Crystal, Symmetry, System, Method, Result
SrTl2, P63/mmc, -, r2SCAN meta-GGA, electronic density of states at the Fermi level N(EF) 0.18 per eV per atom
SrCaAu4, P6/mmm, "(10-10) surface, ending in 2 Au over SrCa", r2SCAN meta-GGA, outward displacement of the outermost Au atoms relative to the slab centre -0.07 Å
orthorhombic CdBeS2, No. 26, p-type transport, HSE06+SOC, "S (600 K, doping 1e+18 cm⁻³) 593 μV/K; S (600 K, doping 1e+19 cm⁻³) 395 μV/K; S (600 K, doping 1e+20 cm⁻³) 208 μV/K; S (600 K, doping 1e+21 cm⁻³) 84 μV/K"
(11-20) rhombohedral Bi6MoO12 surface, No. 148, -, the study of adsorption in HSE06+D4 (starting from r²SCAN's structures), HSE06-D4 Ead of H -0.45 eV
cubic CaZn2, No. 227, -, DFT (PBEsol), electron-phonon coupling strength λ 0.463; 300 K electron mean free path 7.037 nm
orthorhombic TlV2SbO8, No. 62, -, r²SCAN shifted to the HSE06 gap, "threshold energy for direct absorption of 1 per micrometer 4.15 eV; theoretical onset energy in excess of the band gap Eg 0.00 eV; threshold energy for direct absorption of 10 per micrometer 4.67 eV; direct-transition absorption coefficient α(589 nm) 0.00 per μm; ideal solar cell efficiency η (thickness L = 0.5 μm, direct absorption) 0.0 %"
monoclinic CsLuW2O8, No. 13, -, HSE06 hybrid DFT, ion-clamped dielectric constant 3.54; refraction index 1.88; birefringence magnitude 0.148; below-bandgap Fresnel reflectance 0.093; optical polarizability 19.6 Å³ per formula unit
monoclinic Au6Ge2Sb, No. 12, -, r2SCAN meta-GGA, C46 8.5 GPa
orthorhombic LiLaGe2, No. 62, -, r2SCAN meta-GGA, modulus of elasticity in shear 44.1 GPa; elastic modulus (E) 106 GPa; Poisson's ratio ν 0.20; calculated density 5.58 g/cm3; bulk modulus under hydrostatic loading 55.3 GPa; AU 0.69
GeS(100) [Pnma]/Al5C3N(0001) [P63/mmc] interface, -, -, r²SCAN+rVV10 with HSE06 band edges, valence band discontinuity ΔEv (positive if higher in GeS) -0.16 eV; conduction band discontinuity ΔEc (positive if higher in GeS) -0.77 eV
orthorhombic La2FeCoGe4, No. 38, -, r2SCAN meta-GGA, theoretical band-gap energy 0.0 eV
tetragonal SrMgRhSn2, No. 129, -, r2SCAN meta-GGA, unscreened Drude plasma energy 4.32 eV; minimum Drude plasma frequency over polarization directions 3.40 eV; ħω of the lowest plasmon 11.83 eV; plasmonic quality factor −ε1/ε2 at 633 nm 0.01; solar absorptance αs (opaque) 44 %; visible transmittance T_vis at a film thickness of 10 nm 30 %